CoSn(BO3)2 (R-3), at 600 K / r²SCAN+U / lattice thermal conductivity: 7.2 W/(m K) / isotopically pure lattice thermal conductivity: 7.4 W/(m K) / lattice thermal conductivity in 100 nm grains: 5.3 W/(m K) / lattice thermal diffusivity: 2.0 mm²/s / isochoric heat capacity: 3.62 MJ/(m³ K) / heat capacity weighted anharmonic linewidth percent of frequency: 2.0
YOF (yttrium oxide fluoride) (P21/c), Mg_Y, under the most favorable growth conditions for the defect / r²SCAN with HSE06 band edges / formation energy with Fermi level at valence band top (charge 0): 2.61 eV / formation energy with Fermi level at valence band top (charge -1): 3.81 eV